DFT results

Compound, Space group, Method, Computed band gap [eV]
MnNa2SiSe4, No. 81, PBEsol+DMFT, 2.65